Calculations on AgGePS in Pca21 with r2SCAN meta-GGA yield a net moment of 0.00 μB/formula unit.

Calculations on SiS4 in I41/amd with r²SCAN+rVV10 yield a net magnetic moment of 0.00 μB per formula unit.

With r²SCAN+U, we obtain for Cr4Ge2O9 in C2/m a total magnetic moment of 0.00 μB/formula unit.

Calculations on Ba4Pb3Ti4Nb4O24 in P-3m1 with r2SCAN meta-GGA (remark: the magnetic order is undecided) yield a total magnetic moment per formula unit of 0.04 μB.

With r2SCAN meta-GGA, we obtain for Ti2CoAl3 intermetallic in P63/mmc a magnetic moment of 2.72 μB/formula unit.

Calculations on LiMn(O2)(PO4) in C2/m with r²SCAN+U yield a total spin moment of 3.00 μB/formula unit.

Calculations on the strontium nickel lead oxide SrNi2PbO6 in Amm2 with PBE+U (remark: another spin order may be lower) yield a magnetic moment of 1.89 μB per formula unit.

With r²SCAN+U, we obtain for Mg2NiO3 in C2/m a net magnetic moment of 0.00 μB/formula unit.

Calculations on the lithium lutetium copper telluride Li2LuCu2Te4 in P-3m1 with r²SCAN+D4 yield a magnetic moment per formula unit of 0.00 μB.

Calculations on Fe6Co4NiPd intermetallic in I4/mmm with LAK (remark: another spin order may be lower) yield a magnetic moment per formula unit of 26.22 μB.

Calculations on the niobium nickel boride NbNiB3 in Cmcm with r2SCAN meta-GGA (remark: the magnetic order is undecided) yield a total spin moment of 0.19 μB/formula unit.

Calculations on phenacite-type germanium nitride with r²SCAN+rVV10 yield a net magnetic moment of 0.00 μB per formula unit.

With r2SCAN meta-GGA, we obtain for half-Heusler MnNiSb a total spin moment of 4.06 μB/formula unit.

Calculations on the strontium zinc phosphide SrZn2P2 in P-3m1 with HSE06+D3 yield a net moment per formula unit of 0.00 μB.

With r2SCAN meta-GGA, we obtain for the sodium lithium iron oxide Na3LiFe4O8 in C2/m a total spin moment per formula unit of 0.00 μB.

With DFT (PBE), we obtain for the magnesium niobium nickel antimonide Mg2NbNi3Sb3 in I-4m2 a total magnetic moment of 0.00 μB/formula unit.